Calculated properties

At the DFT-HSE06 level, rhombohedral BaSrSbI (R3m) shows a formation energy from the elements of -1.58 eV/atom. According to DFT-r2SCAN, Sr2Li2TiSe5 (C2/m) has a formation energy from the elements of -1.72 eV/atom. According to PET-MAD-S 1.6 (machine-learned potential), orthorhombic GaAlNP (Pmc21) has a formation energy from the elements of -0.70 eV/atom. At the DFT-r2SCAN level, monoclinic La3NiC4 (C2/m) shows a formation energy from the elements of -0.31 eV/atom. According to DFT-r2SCAN, tetragonal Ti2Si2AsSe (P4mm) has a formation energy from the elements of -0.78 eV/atom. According to r²SCAN+U, Ca2Fe3Sb(PO4)6 (R3) has a formation energy from the elements of -2.44 eV/atom. According to DFT-HSE06, rhombohedral ordered In0.8Al0.2P0.8Sb0.2 (R3m) (remark: doubtful: it includes the strain energy of another functional's geometry) has a formation energy from the elements of -0.32 eV/atom. According to HSE06+D3(BJ), InGaSeTe (P-6m2) has a formation energy from the elements of -0.45 eV/atom. According to DFT-HSE06, Mn2Fe5Pd (Imm2) (remark: not the ground state; doubtful: it includes the strain energy of another functional's geometry) has a formation energy from the elements of 0.82 eV/atom. At the DFT-r2SCAN level, orthorhombic YPtZn2 (Cmcm) shows a formation energy from the elements of -0.78 eV/atom. At the HSE06+D3 level, orthorhombic AlWO5 (C2221) shows a formation energy from the elements of -2.27 eV/atom. According to r²SCAN+rVV10, rhombohedral TlHfTe2 (R-3m) has a formation energy from the elements of -0.67 eV/atom. At the DFT-r2SCAN level, TlNbB2O6 (Pna21) shows a formation energy from the elements of -2.48 eV/atom. According to DFT-r2SCAN, rhombohedral Ni17S18 (R-3m) has a formation energy from the elements of -0.46 eV/atom. At the PET-MAD-S 1.6 (machine-learned potential) level, tetragonal BeAg2PbS4 (I-42m) shows a formation energy from the elements of -0.44 eV/atom. At the r²SCAN+rVV10 level, cubic Sr6Zn3In2Sn2Se16 (I213) shows a formation energy from the elements of -1.34 eV/atom. According to r²SCAN+U, a random solid solution of V0.5Rh0.5O2 (Pmma) has a formation energy from the elements of -1.75 eV/atom. At the DFT-PBEsol level, trigonal La3AlS6 (P3m1) shows a formation energy from the elements of -1.72 eV/atom. According to rVV10, orthorhombic Hf2Zr4MnSn2 (Amm2) (remark: doubtful: it includes the strain energy of another functional's geometry) has a formation energy from the elements of -0.27 eV/atom. At the DFT-r2SCAN level, tetragonal CaCrIn5 (P4/mmm) shows a formation energy from the elements of -0.22 eV/atom. According to r²SCAN+U, monoclinic CaVO(PO4) (C2/c) has a formation energy from the elements of -2.91 eV/atom. According to r²SCAN+rVV10, rhombohedral Cs3AgS2 (R-3c) has a formation energy from the elements of -1.06 eV/atom. At the DFT-r2SCAN level, monoclinic LuCu2O4 (C2/c) shows a formation energy from the elements of -1.89 eV/atom. According to DFT-r2SCAN, orthorhombic MnFe2Pd (Pmma) has a formation energy from the elements of -0.17 eV/atom.